Simulation summary

YAgGa3 in I4mm, no. 107 | DFT-r2SCAN | product of resistivity and electron mean free path along the least favourable axis: 73.9 ×10⁻¹⁶ Ω m²